When α-As2Te3 (C2/m) (temperature: 600, bands: hse06, doping: 19) is calculated with Boltzmann transport with scattering in proportion to the density of states (r2SCAN's bands fitted to HSE06's, with spin-orbit coupling), the Seebeck coefficient with 10¹⁹ electrons per cm³ at 600 K, with scattering in proportion to the density of states is -182 μV/K and the Seebeck coefficient with 10¹⁹ holes per cm³ at 600 K, with scattering in proportion to the density of states is 268 μV/K.